{"compound": "CaSrCs₂Br₆", "space_group": "Fm-3m", "method": "DD-r2SCANH with spin-orbit coupling", "excess of the least direct gap over the band gap by DD-r2SCANH [eV]": 0.00}
{"compound": "K₂GeBr₆", "space_group": "Fm-3m", "method": "DD-r2SCANH with spin-orbit coupling", "excess of the least direct gap over the band gap by DD-r2SCANH [eV]": 0.00}
{"compound": "AuLi₃Na₂S₃", "space_group": "Aem2", "method": "DD-r2SCANH with spin-orbit coupling", "excess of the least direct gap over the band gap by DD-r2SCANH [eV]": 0.00}
{"compound": "CaKF₃", "space_group": "Pnma", "method": "DD-r2SCANH", "excess of the least direct gap over the band gap by DD-r2SCANH [eV]": 0.02}
{"compound": "AlLaSr₂O₅", "space_group": "Fmmm", "method": "DD-r2SCANH with spin-orbit coupling", "excess of the least direct gap over the band gap by DD-r2SCANH [eV]": 0.08}
{"compound": "rocksalt BaO", "method": "DD-r2SCANH with spin-orbit coupling", "excess of the least direct gap over the band gap by DD-r2SCANH [eV]": 0.00}
{"compound": "beta-AlGaO₃", "method": "DD-r2SCANH with spin-orbit coupling", "excess of the least direct gap over the band gap by DD-r2SCANH [eV]": 0.05}